Computed values

## Li2YNpF8 (space group I-4)
r2SCAN+U results
magnetisation μ_0M: 0.31 T

## Co-Ni compound CoNi15 (space group P4/mmm, #123)
r²SCAN results
magnetisation μ_0M: 0.88 T
spin polarisation P(E_F): -74 %

## CrI2Cl (space group C2/m, #12)
r2SCAN+U+rVV10 results
magnetisation μ_0M: 0.28 T

## RbAgCrBr6 (rubidium silver chromium bromide) (space group P312, #149)
r2SCAN+U+rVV10 results
magnetisation μ_0M: 0.078 T
spin polarisation P(E_F): 100 %

## Hf4C2S (space group R-3m, #166)
r²SCAN results
magnetisation μ_0M: 0.035 T
spin polarisation P(E_F): 51 %

## Hf-Zr-Rh compound Hf2Zr7Rh2 (space group C2/m, #12)
r²SCAN results
magnetisation μ_0M: 0.003 T
spin polarisation P(E_F): 1 %

## Ra3GaO5 (radium gallium oxide) (space group I4/mcm, #140)
r²SCAN results
magnetisation μ_0M: 0.070 T
spin polarisation P(E_F): -100 %

## Mn2VSe4 (manganese vanadium selenide) (space group C2/m, #12)
r²SCAN results
magnetisation μ_0M: 0.90 T
spin polarisation P(E_F): 100 %